r2SCAN predicts that orthorhombic BeO$_6$SSi (P2$_1$2$_1$2$_1$) has a unit cell volume (36 atoms) of 458.6 Å³.